First-principles data

BaGaH4I (C2/m)
functional: r2SCAN meta-GGA
H 1s orbital occupancy per atom: 1.2
hydrogen 1s band centre (filled states only, valence band top at zero): -2.49 eV
I 5p orbital occupancy per atom: 5.7
iodine 5p band centre (filled states only, valence band top at zero): -0.82 eV

BaCaCu (I4mm)
functional: PET-OMAD-S (machine-learned potential)
formation energy from the elements: 0.06 eV per atom